Formula	Symmetry	Theory	Result
Rh3Ta	P63/mmc	DFT-HSE06	volume of the unit cell (8 atoms) 114.0 Å³
Cr2YSi2C	P4/mmm	DFT-r2SCAN	unit cell volume 83.34 Å³; number of formula units Z 1
In2AlSb3	Imm2	DFT-PBE	cell volume 414.0 Å³; number of atoms in the cell 12; volume per atom 34.50 Å³
Ti3WZrC5	R3m	DFT-r2SCAN	cell volume (hexagonal axes) 322.9 Å³; number of atoms in the cell 30
GaBN2	P-6m2	r²SCAN+rVV10	cell volume 46.00 Å³; number of formula units Z 1
MoPtS2Te2	P-6m2	PBE+D3(BJ)	volume of the conventional unit cell (Z = 1) 124.3 Å³
PdPt5V4	P4/mmm	DFT-r2SCAN	unit cell volume (Z = 1) 142.1 Å³; volume per atom 14.21 Å³
CrGaF6	P312	r²SCAN+U	conventional cell volume 87.28 Å³; number of formula units Z 1
AuSrAs	P-6m2	BEEF-vdW	unit cell volume (9 atoms) 234.7 Å³; volume per atom 26.08 Å³
RhAg2Cl6	R-3	r²SCAN+D3(BJ)	cell volume (hexagonal axes) 601.0 Å³; number of formula units Z 3
Y2NiS	Cmcm	DFT-r2SCAN	conventional cell volume 334.1 Å³; number of formula units Z 4
HfIr2Sc	Fm-3m	DFT-PBEsol	cell volume (Z = 4) 267.1 Å³; volume per atom 16.70 Å³